crystal & space group & method & result \\
\hline
SnSi2O6 & C2 & rigid-ion Morse (force field) & volume of the unit cell (Z = 2) 266.9 Å³ \\
BaLi4S3 & I-42m & r2SCANh & volume of the unit cell (Z = 2) 340.8 Å³ \\
Pd16Ta5Ti7 & P4/mmm & r²SCAN & volume of the unit cell (Z = 1) 440.2 Å³ \\
L21 MnFe2Si & - & OFR2 & volume of the unit cell 169.8 Å³; number of formula units Z 4 \\
Na3Cl2Br & P-6m2 & MACE-MPA-0 (machine-learned potential) & volume of the unit cell (Z = 1) 150.5 Å³ \\
MgLiH3 & Pnma & HSE06 & volume of the unit cell (20 atoms) 184.4 Å³ \\
CoVTa & Cmcm & r²SCAN & volume of the unit cell 327.4 Å³; number of formula units Z 8 \\
W5Ti2 & C2/m & MACE-MPA-0 (machine-learned potential) & volume of the unit cell (14 atoms) 225.6 Å³ \\